First-principles data

TiAuGa (F-43m) by r2SCAN (remark: signs depend on the cell's orientation) -> linear electrooptic coefficient r41 (ionic term) -0.48 pm/V
BaSe3 (P-421m) by r2SCAN and r2SCAN+rVV10 (remark: signs depend on the cell's orientation) -> linear electrooptic coefficient r63 (ionic term) 0.50 pm/V, linear electrooptic coefficient r41 (ionic term) 0.22 pm/V
Ag2BeSnS4 (I-4, tetragonal) by r2SCAN (remark: signs depend on the cell's orientation) -> linear electrooptic coefficient r41 (ionic term) -1.90 pm/V, linear electrooptic coefficient r63 (ionic term) -1.52 pm/V, linear electrooptic coefficient r13 (ionic term) -0.10 pm/V, linear electrooptic coefficient r51 (ionic term) 0.25 pm/V
HfOS (hafnium oxysulfide) (P2_13, cubic) by r2SCAN (remark: signs depend on the cell's orientation) -> linear electrooptic coefficient r41 (ionic term) -0.99 pm/V
Ag2MgSiTe4 (I-42m, tetragonal) by r2SCAN and r2SCAN+rVV10 (remark: signs depend on the cell's orientation) -> linear electrooptic coefficient r63 (ionic term) -0.09 pm/V, linear electrooptic coefficient r41 (ionic term) 0.01 pm/V
Ag2HfF6 (P-62m, hexagonal) by r2SCAN (remark: signs depend on the cell's orientation) -> linear electrooptic coefficient r11 (ionic term) 1.06 pm/V